We ran hybrid DFT (HSE06) on K2SnI4 in C2/m and found that its computed Eg (direct) is 2.54 eV.